C$_{3}$H$_{6}$O (P2$_{1}$/c) | HSE06+BSE | binding energy E$_{b}$ of the lowest-energy direct exciton 3.538 eV | E$_{opt}$ (first bright exciton) 3.923 eV
Ca-Mg-Pt compound Ca$_{4}$MgPt (F$\bar{4}$3m) | r2SCAN | electric field gradient V$_{zz}$ at Mg -0.67 ×10²¹ V/m² | electric field gradient asymmetry η at the magnesium nucleus 0.00 | magnitude of the Mg quadrupole coupling constant 3.24 MHz | highest zero-field quadrupole resonance frequency of the Mg nuclei 0.972 MHz
CaFe2O4-type strontium indate | Boltzmann equation in the hybrid HSE06 | wave-like tunneling fraction of κ$_{L}$ at 300 K from the Boltzmann transport equation with HSE06 7.00 % | highest-to-lowest directional ratio of lattice thermal conductivity κ$_{l}$ at 300 K obtained by solving the BTE with HSE06 2.09 | smallest eigenvalue of κ$_{lat}$ (HSE06, phonon BTE, T = 300 K) 4.57 W m-1 K-1 | average phonon linewidth-to-frequency ratio at 300 K from the Boltzmann transport equation with HSE06 2.20 % | average κ$_{L}$ at 300 K (HSE06, BTE) 6.39 W m-1 K-1 | orientation-averaged phonon thermal conductivity at 300 K for a crystallite size of 20 nm, calculated with the HSE06 hybrid functional 3 W m-1 K-1
Au-In-Sn compound AuIn$_{3}$Sn (C2/m) | r2SCAN | calculated band gap with SOC 0.00 eV
SnSe$_{2}$ (tin(IV) selenide) (Pa$\bar{3}$), (221) surface | r2SCAN | surface energy σ 0.1 J/m^2
rock-salt strontium telluride | r2SCAN0 | modulus of elasticity in shear (isotropic) 23.1 GPa | tensile modulus (isotropic) 57.0 GPa | isotropic Poisson ratio ν 0.234 | C11 84.3 GPa | C12 11.5 GPa | C13 11.5 GPa
Pd-Pt compound Pd$_{4}$Pt (I4/m) | r2SCAN | Pd 4d orbital occupancy per atom 9.2 | barycentre of the filled part of the Pd 4d band referenced to the Fermi energy -2.68 eV | Pt 5d orbital occupancy per atom 8.9 | barycentre of the filled part of the Pt 5d band referenced to the Fermi energy -3.04 eV
In2P2S2Te5Se (P1), +1% uniaxial strain along [010] | PBEsol | calculated band-gap energy 0.5 eV
Cu$_{2}$GeTeS$_{2}$ (Imm2), H$_{\mathrm{i}}$ defect | the study of a defect (r2SCAN, against HSE06's band edges) | defect formation energy E$_{f}$ (E$_{F}$ at midgap, most favorable chemical potentials) 1.57 eV
2H-zinc(II) selenide, Se$_{\mathrm{i}}$ defect | HSE06 | (2+/+) double donor level above the valence band 0.02 eV | (2+/+) double donor level below the conduction band 2.43 eV | (+/0) donor level above the valence band 0.49 eV | (+/0) donor level below the conduction band 1.96 eV
SrGa$_{2}$O$_{3}$S (P$\bar{3}$1c) | r2SCANh | ΔE$_{f}$ -2.2 eV/atom
Sc-Mg-Rh compound Sc$_{5}$Mg$_{4}$Rh (P4/mmm) | r2SCAN | ω$_{p}$ 3.62 eV | Fermi velocity v$_{F}$ (rms) 3.69 ×10⁵ m/s | λ × ρ$_{0}$ 15.2 ×10⁻¹⁶ Ω m² | lowest plasma frequency ω$_{p}$ 3.46 eV | maximum Drude plasma frequency 3.69 eV | resistivity scaling figure of merit ρλ for the best axis 14.9 ×10⁻¹⁶ Ω m²
SrNiP (P213) | r2SCAN | shortest Ni–P bond length 2.22 Å | shortest Sr–P bond length 3.01 Å
ordered MgSe$_{0.75}$S$_{0.25}$ (Pm$\bar{3}$m), at 300 K | r2SCAN | frequency at which the normalised accumulated lattice thermal conductivity reaches 50% 43 cm^-1 | frequency at which the normalised accumulated lattice thermal conductivity reaches 90% 111 cm^-1
Mg-Zr-Pt-Zn compound MgZrPt$_{2}$Zn$_{2}$ (P$\bar{3}$m1) | r2SCAN | total DOS at the Fermi energy calculated with SOC 0.50 per eV per atom | cohesion energy calculated with SO coupling 4.13 eV/atom
AlBAs$_{2}$ (P$\bar{4}$m2), -1.5% biaxial strain in the (001) plane | HSE06 | calculated band-gap energy 1.1 eV